DFT results

formula; symmetry; method; reflectance (450 nm) [%]; reflectance (550 nm) [%]; reflectance (633 nm) [%]; reflectance (650 nm) [%]
cubic Na2PPd6; Fm-3m, No. 225; r2SCAN meta-GGA; 35; 41; 55; 59
Mg3Pt2Hg; P4/mmm; r2SCAN meta-GGA; 67; 74; 76; 77
cubic InNiScZn; F-43m, No. 216; r2SCAN meta-GGA; 44; 42; 49; 52
monoclinic Au2Ga8Zn; C2/m, No. 12; r2SCAN meta-GGA; 73; 74; 73; 73
hexagonal CuInLa; P-62m, No. 189; r2SCAN meta-GGA; 54; 59; 58; 58
monoclinic CuSi4Zr4; C2/m, No. 12; r2SCAN meta-GGA; 46; 50; 50; 51
cubic NiRhSnZn; F-43m, No. 216; r2SCAN meta-GGA; 40; 42; 47; 48
Sr2RhPdN; P4/mmm; r2SCAN meta-GGA; 49; 55; 53; 53
monoclinic Ba3Mg7Zn4; C2/m, No. 12; r2SCAN meta-GGA; 61; 65; 69; 69
trigonal NbW2; P-3m1, No. 164; r2SCAN meta-GGA; 53; 55; 59; 60
tetragonal CCuLaMn; P4/nmm, No. 129; r2SCAN meta-GGA; 46; 51; 50; 52
InSn4Se5; Immm; r2SCAN+rVV10; 66; 59; 55; 55